Computed values

When cubic Rh3Y4 (space group I-43d) is calculated with DFT-r2SCAN, the unit-cell volume is 629.2 Å³, the number of formula units Z is 4 and the volume per atom is 22.47 Å³.